FrClF₄ (C2/c, monoclinic) was studied in r²SCAN shifted to the HSE06 gap, where its static refractive index n(0) equals 1.61, its electronic part of the relative permittivity (ε_el) equals 2.60, its n(589 nm) equals 1.63, its optical birefringence (λ → ∞) equals 0.208, its double refraction for 589 nm light equals 0.224 and its Abbe number (ν_d) equals 37.
Within r²SCAN shifted to the HSE06 gap, NaBa₂AgO₄ (P4/mmm, tetragonal) is found to have a static refractive index n(0) of 2.08, an electronic part of the relative permittivity (ε_el) of 4.31, a n(589 nm) of 2.18, an optical birefringence (λ → ∞) of 0.286, a double refraction for 589 nm light of 0.378 and an optical absorption edge at 1 μm⁻¹ (direct transitions only) of 3.08 eV.
Within r²SCAN+rVV10 shifted to the HSE06 gap, Rb2KTlCl4 (P2/m) is found to have a static refractive index n(0) of 1.68, an electronic part of the relative permittivity (ε_el) of 2.82, a n(589 nm) of 1.71, an optical birefringence (λ → ∞) of 0.005, a double refraction for 589 nm light of 0.006 and an Abbe number (ν_d) of 32.
Within r²SCAN shifted to the HSE06 gap, TeOF₂ (P2₁, monoclinic) is found to have a static refractive index n(0) of 1.79, an electronic part of the relative permittivity (ε_el) of 3.19, a n(589 nm) of 1.82, an optical birefringence (λ → ∞) of 0.017, a double refraction for 589 nm light of 0.020 and an Abbe number (ν_d) of 35.
GdTmAg₂O₄ (P3̄m1, trigonal) was studied in r²SCAN shifted to the HSE06 gap, where its static refractive index n(0) equals 2.10, its electronic part of the relative permittivity (ε_el) equals 4.40, its n(589 nm) equals 2.17, its optical birefringence (λ → ∞) equals 0.072, its double refraction for 589 nm light equals 0.094 and its Abbe number (ν_d) equals 20.
Within r²SCAN shifted to the HSE06 gap, AgPtPuO₆ (P3̄1c, trigonal) is found to have a static refractive index n(0) of 3.28, an electronic part of the relative permittivity (ε_el) of 10.8, a n(589 nm) of 2.75, an optical birefringence (λ → ∞) of 0.400, a double refraction for 589 nm light of 0.232 and an optical absorption edge at 1 μm⁻¹ (direct transitions only) of 1.04 eV.
Within r²SCAN+U shifted to the HSE06 gap, Na₃Ni₂OsO₆ (C2/m, monoclinic) is found to have a static refractive index n(0) of 2.08, an electronic part of the relative permittivity (ε_el) of 4.32, a n(589 nm) of 2.18, an optical birefringence (λ → ∞) of 0.201, a double refraction for 589 nm light of 0.254 and an optical absorption edge at 1 μm⁻¹ (direct transitions only) of 3.08 eV.
Within r²SCAN+rVV10 shifted to the HSE06 gap, lithium propanoate (P2₁/c, monoclinic) is found to have a static refractive index n(0) of 1.53, an electronic part of the relative permittivity (ε_el) of 2.33, a n(589 nm) of 1.54, an optical birefringence (λ → ∞) of 0.099, a double refraction for 589 nm light of 0.105 and an Abbe number (ν_d) of 66.
clinopyroxene CaZnGe₂O₆ was studied in r²SCAN shifted to the HSE06 gap, where its static refractive index n(0) equals 1.80, its electronic part of the relative permittivity (ε_el) equals 3.26, its n(589 nm) equals 1.83, its optical birefringence (λ → ∞) equals 0.048, its double refraction for 589 nm light equals 0.050 and its Abbe number (ν_d) equals 47.
Within r²SCAN shifted to the HSE06 gap, CeHf₇O₁₆ (P1̄, triclinic) is found to have a static refractive index n(0) of 2.08, an electronic part of the relative permittivity (ε_el) of 4.32, a n(589 nm) of 2.12, an optical birefringence (λ → ∞) of 0.065, a double refraction for 589 nm light of 0.070 and an Abbe number (ν_d) of 36.
vanadium(III) orthophosphate (Cc, monoclinic) was studied in r²SCAN+U shifted to the HSE06 gap, where its static refractive index n(0) equals 1.90, its electronic part of the relative permittivity (ε_el) equals 3.62, its n(589 nm) equals 1.94, its optical birefringence (λ → ∞) equals 0.168, its double refraction for 589 nm light equals 0.183 and its Abbe number (ν_d) equals 32.
Ba₂(O₂)F₂ (C2/m, monoclinic) was studied in r²SCAN shifted to the HSE06 gap, where its static refractive index n(0) equals 1.67, its electronic part of the relative permittivity (ε_el) equals 2.77, its n(589 nm) equals 1.68, its optical birefringence (λ → ∞) equals 0.076, its double refraction for 589 nm light equals 0.078 and its Abbe number (ν_d) equals 58.
KNbBr₆ (C2/c, monoclinic) was studied in r²SCAN+rVV10 shifted to the HSE06 gap, where its static refractive index n(0) equals 2.24, its electronic part of the relative permittivity (ε_el) equals 5.00, its n(589 nm) equals 2.61, its optical birefringence (λ → ∞) equals 0.090, its double refraction for 589 nm light equals 0.225 and its optical absorption edge at 1 μm⁻¹ (direct transitions only) equals 2.46 eV.
Within r²SCAN shifted to the HSE06 gap, Sr₄Hf₃ZrO₁₂ (P1̄, triclinic) is found to have a static refractive index n(0) of 1.96, an electronic part of the relative permittivity (ε_el) of 3.84, a n(589 nm) of 1.99, an optical birefringence (λ → ∞) of 0.010, a double refraction for 589 nm light of 0.010 and an Abbe number (ν_d) of 43.
Within r²SCAN shifted to the HSE06 gap, MnGa₂PuO₈ (Cmmm, orthorhombic) is found to have a static refractive index n(0) of 2.53, an electronic part of the relative permittivity (ε_el) of 6.38, a n(589 nm) of 2.86, an optical birefringence (λ → ∞) of 0.413, a double refraction for 589 nm light of 0.588 and an optical absorption edge at 1 μm⁻¹ (direct transitions only) of 2.11 eV.
Ba3Cr2O8 (C2) was studied in r²SCAN+U shifted to the HSE06 gap, where its static refractive index n(0) equals 2.01, its electronic part of the relative permittivity (ε_el) equals 4.04, its n(589 nm) equals 2.17, its optical birefringence (λ → ∞) equals 0.042, its double refraction for 589 nm light equals 0.072 and its optical absorption edge at 1 μm⁻¹ (direct transitions only) equals 2.32 eV.